Calculated properties

DFT (r2SCAN) gives Ir4YCa in P6_3mc, #186 a cell volume (12 atoms) of 212.8 Å³ and a volume per atom of 17.73 Å³.
DFT (LDA) gives MgGeSi2N4 in I-4, #82 a cell volume (16 atoms) of 178.8 Å³.